Simulation summary

Within r2SCAN+U+rVV10, cubic C3H3LiMnO6 (P213) is found to have an energy above the hull (EAH) of 141 meV/atom and a volumetric mass density of 2.02 g/cm³.
Within r2SCAN, Ca2EuRuO6 (Pc) is found to have an energy above the hull (EAH) of 2 meV/atom, a cohesive energy E_c of 5.52 eV per atom and a volumetric mass density of 5.54 g/cm³.
monoclinic Al3O4F (Cc) was studied in r2SCAN, where its energy above the hull (EAH) equals 74 meV/atom, its cohesive energy E_c equals 6.21 eV per atom and its volumetric mass density equals 3.81 g/cm³.
KCd4AsP2 (R-3m) was studied in r2SCAN+rVV10, where its energy above the hull (EAH) equals 0.0 meV/atom, its cohesive energy E_c equals 2.36 eV per atom and its volumetric mass density equals 5.26 g/cm³.